Calculated properties

At the AM05 level, Sn₅Cu (Cmmm, #65) shows a ΔHf of 0.06 eV atom⁻¹.